Formula & Space group & Method & Computed minimum direct energy gap [eV] \\
\hline
Mg4Nb2Se9 & P63/m, #176 & evGW0@PBEsol & 2.126 \\